Calculated properties

HSE06 with spin–orbit coupling gives YMgIn (P-62m) an undoped electrical conductivity over relaxation time at 300 K of 60 ×10¹⁸ per Ω m s, an undoped electrical conductivity over relaxation time at 600 K of 60 ×10¹⁸ per Ω m s and an undoped electrical conductivity over relaxation time at 900 K of 62 ×10¹⁸ per Ω m s.

r²SCAN gives orthorhombic GeMn$_{2}$Ni$_{5}$ (Pbam, No. 55) a ⟨q$_{Bader}$⟩(Mn) of 0.70 e, a ⟨q$_{Bader}$⟩(Ni) of -0.26 e and a ⟨q$_{Bader}$⟩(Ge) of -0.08 e.

r2SCAN+U predicts that Ca12Co7FeO24 (P2) has a hole effective mass m$_{h}$* at 5° to the [101] axis of 2.0 mₑ, a hole effective mass m$_{h}$* at 23° to the [10$\bar{1}$] axis of 6.5 mₑ and an effective hole mass parallel to b of 11 mₑ.

MACE-MPA-0 (machine-learned potential) predicts that cubic MnSi (P2$_{1}$3, No. 198) (at the lattice parameters of WSi) has a G$_{Hill}$ of 63.77 GPa, a Young's modulus (Voigt–Reuss–Hill average) of 108.7 GPa, a second-order elastic constant C$_{11}$ of 99.92 GPa, a second-order elastic constant C$_{12}$ of -8.00 GPa, a second-order elastic constant C$_{44}$ of 71.30 GPa and a ν (Hill average) of -0.148.

SevenNet-l3i5 (machine-learned potential) predicts that trigonal Ag$_{2}$Pt$_{3}$ (P$\bar{3}$m1, No. 164) (remark: without LO-TO splitting) has a highest phonon wavenumber at q = 0 (without LO–TO splitting) of 167 cm⁻¹.

r2SCAN+rVV10 with HSE06 band edges predicts that a H interstitial in triclinic F$_{2}$O$_{3}$Te$_{2}$ (P$\bar{1}$, No. 2) (in the growth limit that most favours this defect) has a formation energy with the Fermi level at midgap of 0.26 eV.

r2SCAN with spin–orbit coupling gives Y2Fe2Ga2C (C2/m) a magnetic anisotropy energy (MAE) of 0.27 meV per magnetic atom.

r²SCAN predicts that hexagonal Co$_{6}$Ge$_{6}$Hf (P6/mmm, No. 191) has a bulk modulus B$_{0}$ of 191 GPa.

r2SCAN+U predicts that geikielite (MgO$_{3}$Ti) has a G of 96 GPa and a Young's modulus E of 243 GPa.

r²SCAN gives the B_Mo–Mo_B double antisite in beta-B$_{2}$Mo (R$\bar{3}$m, No. 166) (charge: 0) (remark: ends as another defect, in which an exchanged atom lies far from the site that it was given) a ΔE for site exchange of a nearby atom pair of 5.88 eV.

r²SCAN predicts that monoclinic O$_{12}$Pu$_{4}$Rb (C2/m, No. 12) has an electron DOS effective mass of 1.6 mₑ, an effective density of states at the conduction band edge at 300 K of 5.3e+19 cm⁻³, a ΔE to next CB (same spin) of 0.32 eV, an energy distance to the bottom of the conduction band of opposite spin of 0.88 eV, a hole mass of 3.8 mₑ and a density-of-states mass m$_{d}$* for holes of 3.4 mₑ.

GGA-PBEsol gives tetragonal Ni$_{4}$Pt$_{5}$Rh (P4/mmm, No. 123) (remark: without LO-TO splitting) a highest phonon wavenumber at q = 0 (without LO–TO splitting) of 248 cm⁻¹.

r2SCAN+rVV10 shifted to the HSE06 gap predicts that YInBr6 (C2) has a long-wavelength index of refraction of 1.94, an ε$_{∞}$ of 3.75, a n at 589 nm of 2.00, a double refraction at long wavelengths of 0.031, a refractive-index anisotropy at 589 nm of 0.039 and an Abbe number of 21.

HSE predicts that a K dopant on a Sn site in rutile O$_{2}$Sn (P4$_{2}$/mnm, No. 136) (remark: further charges may be stable) has a transition level ε(0/−) measured from the VBM of 1.05 eV, a transition level ε(0/−) measured down from the CBM of 1.79 eV, a transition level ε(−/2−) measured from the VBM of 1.61 eV, a transition level ε(−/2−) measured down from the CBM of 1.23 eV, a transition level ε(2−/3−) measured from the VBM of 1.76 eV and a transition level ε(2−/3−) measured down from the CBM of 1.08 eV.

HSE gives triclinic ordered VI$_{0.5}$Cl$_{2.5}$ (P1, No. 1) a calculated E$_{g}$ (direct) of 2.46 eV and a calculated band gap including spin-orbit coupling of 2.31 eV.

r²SCAN predicts that monoclinic AsFMg$_{2}$O$_{4}$ (Cc, No. 9) has a NLO coefficient d$_{powder}$ of 0.18 pm/V, a largest second-harmonic generation d coefficient for all-parallel polarisations of 0.33 pm/V and a nonlinear optical Miller delta δ$_{M}$ of 0.041 pm/V.

r2SCAN+rVV10 gives recoil-free γ-ray resonance absorption by tin-119 in rhombohedral InS$_{8}$Sn$_{3}$Tl$_{3}$ (R$\bar{3}$m, No. 166) an isomeric shift of Sn referred to CaSnO$_{3}$ or SnO$_{2}$ of 2.11 mm/s, a quadrupole splitting ΔE$_{Q}$ of Sn of -0.26 mm/s, a V$_{zz}$ at the Sn nucleus of 3.13 ×10²¹ V/m² and an asymmetry parameter η of the Sn EFG tensor of 0.35.

r²SCAN predicts that tetragonal Al$_{2}$PdTi (P4/mmm, No. 123) has a mean atomic volume of 15.2 Å^3/atom.

r²SCAN predicts that BaAg7Zn5 (Imm2) has a 5p orbital population per Ba atom (occupied states) of 6.0, an E$_{F}$-referenced center of mass of the occupied Ba 5p partial DOS of -13.49 eV, a 4d orbital population per Ag atom (occupied states) of 9.9, an E$_{F}$-referenced center of mass of the occupied Ag 4d partial DOS of -5.02 eV, a 3d orbital population per Zn atom (occupied states) of 10 and an E$_{F}$-referenced center of mass of the occupied Zn 3d partial DOS of -7.62 eV.

r²SCAN gives tetragonal RhSn$_{2}$SrZn (P4/nmm, No. 129) a spectral width of the hyperbolic regime of 0.00 eV and a ⟨ε$_{2}$^inter⟩ (800–2500 nm) of 30.

r²SCAN predicts that 6H-SiC (P63mc) (+2.4% biaxial strain in the (0001) plane) has a softest optical mode frequency at q = 0 (negative if unstable) of 146.8 cm⁻¹, an orientation-averaged phonon thermal conductivity at 300 K of 243.2 W/m·K, a κ$_{ph}$(300 K) perpendicular to the c axis of 271.2 W/m·K, a lattice thermal conductivity κ$_{L}$ along c at 300 K of 186.9 W/m·K and a directionally averaged lattice thermal conductivity at 300 K without isotope scattering of 267.6 W/m·K. In the lab, unstrained SiC (6H, P63mc) shows a thermal conductivity of 4.9 W/(cm K) (300 K), a thermal conductivity of 490 W/(m K) (single crystal, in the basal plane, 300 K, high purity) and a thermal conductivity of 273 W/(m K) (single crystal, along c, 300 K, semi-insulating).

r²SCAN gives orthorhombic Au$_{2}$Ir$_{2}$La$_{5}$ (Cmce, No. 64) a N(E$_{F}$) including spin-orbit coupling of 0.90 per eV per atom.

r²SCAN gives Cu5Ga4 (P-1) a spectral width of the hyperbolic regime of 0.00 eV and a ⟨ε$_{2}$^inter⟩ (800–2500 nm) of 48.

r2SCAN+U predicts that orthorhombic FeO$_{5}$Te$_{2}$ (Pna2$_{1}$, No. 33) has an elastic stiffness C11 of 90.8 GPa, an elastic stiffness C12 of 43.1 GPa, an elastic stiffness C13 of 56.1 GPa, an elastic stiffness C22 of 110 GPa, an elastic stiffness C23 of 40.7 GPa and an elastic stiffness C33 of 95.3 GPa.

r2SCAN with HSE06 band edges predicts that Cd on InAs(110) (remark: this method failed a lab check: a barrier's change between two contacts on one III–V crystal; this method failed a lab check: a barrier's change between two nitrides or other such compounds on Si or Ge) has an electron injection barrier of -0.20 eV and a hole injection barrier of 0.45 eV.

r²SCAN predicts that tetragonal Ca$_{4}$Cd$_{3}$Pb (I4/mmm, No. 139) has a G of 26 GPa and a Young's modulus E of 62 GPa.

HSE predicts that trigonal Br$_{6}$Ca$_{2}$Ge (P$\bar{3}$1m, No. 162) has a calculated E$_{g}$ (direct) of 4.23 eV and a calculated band gap including spin-orbit coupling of 4.20 eV.

r²SCAN predicts that LaPd3Si2 (Imma) has a magnetization M of 0.04 Bohr magnetons per atom.

r2SCAN+U+rVV10 shifted to the HSE06 gap predicts that trigonal Cl$_{6}$HfV (P$\bar{3}$1c, No. 163) has an ordinary refractive index at 589 nm of 1.99 and a refractive index at 589 nm for light polarized along c of 1.91.

r2SCAN+SOC gives an As dopant on a Ta site in D022 Pd$_{3}$Ta (on 1 of 9 sublattice sites) a density of states N(E) averaged over approximately E$_{F}$ ± 0.4 eV of 0.384 states/eV per atom.

HSE06 with spin–orbit coupling gives holes in InAlF4 (C2/c) a S at carrier concentration 1e+18 cm⁻³ and T = 900 K of 680 uV/K, a S at carrier concentration 1e+19 cm⁻³ and T = 900 K of 482 uV/K, a S at carrier concentration 1e+20 cm⁻³ and T = 900 K of 284 uV/K and a S at carrier concentration 1e+21 cm⁻³ and T = 900 K of 96 uV/K.

r²SCAN predicts that monoclinic MoNb$_{3}$W (C2/m, No. 12) has a formation energy from the elements of -0.08 eV atom⁻¹.